Computed values

With r2SCAN+rVV10, we obtain for BiGaCa2P (#11) (remark: elastically unstable) an elastic stiffness C44 of 5.2 GPa, an elastic stiffness C55 of 12.1 GPa, an elastic stiffness C66 of 16.4 GPa, an elastic stiffness C15 of 0.3 GPa, an elastic stiffness C25 of 3.7 GPa and an elastic stiffness C35 of -2.3 GPa. Calculations on C16H10AgClN4O6 (#2) with r2SCAN+rVV10 yield an elastic stiffness C45 of -5.1 GPa, an elastic stiffness C46 of 3.1 GPa and an elastic stiffness C56 of -5.0 GPa. Calculations on Sn2Ru2BaB (#123) with r²SCAN yield an elastic stiffness C11 of 249 GPa, an elastic stiffness C12 of 68.3 GPa, an elastic stiffness C13 of 49.0 GPa, an elastic stiffness C33 of 52.2 GPa, an elastic stiffness C44 of 62.2 GPa and an elastic stiffness C66 of 86.9 GPa. With r2SCAN+rVV10, we obtain for C12H13N3O3 (#2) an elastic stiffness C24 of -7.2 GPa, an elastic stiffness C25 of -1.4 GPa, an elastic stiffness C26 of 2.3 GPa, an elastic stiffness C34 of -8.8 GPa, an elastic stiffness C35 of 0.4 GPa and an elastic stiffness C36 of 1.4 GPa. With r2SCAN+rVV10, we obtain for C11H11Br2N2Sb (P21/m) an elastic stiffness C46 of -1.4 GPa. Calculations on CdSeO4·H2O (#14) with r²SCAN yield an elastic stiffness C11 of 59.0 GPa, an elastic stiffness C12 of 20.5 GPa, an elastic stiffness C13 of 28.5 GPa, an elastic stiffness C22 of 73.6 GPa, an elastic stiffness C23 of 35.1 GPa and an elastic stiffness C33 of 62.5 GPa. With r²SCAN, we obtain for SrZnGa (Imm2) an elastic stiffness C11 of 105 GPa, an elastic stiffness C12 of 16.5 GPa, an elastic stiffness C13 of 33.7 GPa, an elastic stiffness C22 of 70.6 GPa, an elastic stiffness C23 of 26.6 GPa and an elastic stiffness C33 of 73.0 GPa. Calculations on Hg2Br3F (#12) with r2SCAN+rVV10 yield an elastic stiffness C44 of 7.7 GPa, an elastic stiffness C55 of 3.8 GPa, an elastic stiffness C66 of 6.6 GPa, an elastic stiffness C15 of -3.7 GPa, an elastic stiffness C25 of -4.3 GPa and an elastic stiffness C35 of -5.1 GPa. With r²SCAN, we obtain for Mg2ZnAs2 (P3m1) an elastic stiffness C11 of 123 GPa, an elastic stiffness C12 of 47.0 GPa, an elastic stiffness C13 of 32.3 GPa, an elastic stiffness C33 of 105 GPa, an elastic stiffness C44 of 23.5 GPa and an elastic stiffness C14 of -9.6 GPa. With r²SCAN, we obtain for GaCuNb6 (#200) an elastic stiffness C11 of 299 GPa, an elastic stiffness C12 of 112 GPa and an elastic stiffness C44 of 45.7 GPa. Calculations on TiCrFeAl (F-43m) with r²SCAN yield an elastic stiffness C11 of 262 GPa, an elastic stiffness C12 of 83.5 GPa and an elastic stiffness C44 of 126 GPa. Calculations on Sc2HfP (Cmcm) with r²SCAN yield an elastic stiffness C44 of 46.5 GPa, an elastic stiffness C55 of 92.2 GPa and an elastic stiffness C66 of 72.4 GPa.